Crystal  Symmetry  Functional  Electron Frohlich coupling  Electron polaron binding [meV]  Electron polaron mass [m_e]  Mean longitudinal polar phonon [meV]
trigonal B2K3Nb3O12  P31m  r²SCAN  2.39  203  1.2  82